Computed values

crystal	space group	theory	remark	result
GdAmV2O8	I-4m2	DFT (r2SCAN)	-	calculated least direct gap 0.72 eV; calculated band gap with spin-orbit coupling 0.41 eV
NaMoO2(AsO4)	Pna21	hybrid DFT (HSE06)	-	calculated least direct gap 4.14 eV
Rb3Er2Cl9	P-3m1	hybrid DFT (HSE06)	4f levels left out	calculated least direct gap 6.05 eV; calculated band gap with spin-orbit coupling 5.91 eV
CdBeSe2	Pmc21	hybrid DFT (HSE06)	-	calculated least direct gap 2.49 eV; calculated band gap with spin-orbit coupling 2.44 eV
Ag3Cu3Pa4Ta2N12	P-62m	hybrid DFT (HSE06)	-	calculated least direct gap 2.15 eV; density 8.95 g/cm³
TaCl4	C2/m	r2SCAN+rVV10, corrected for spin-orbit coupling	-	calculated least direct gap 1.39 eV
SrMgNiH4	P213	hybrid DFT (HSE06)	-	calculated least direct gap 2.91 eV; calculated band gap with spin-orbit coupling 2.79 eV
Li4FePtO6	C2	hybrid DFT (HSE06)	-	calculated least direct gap 0.42 eV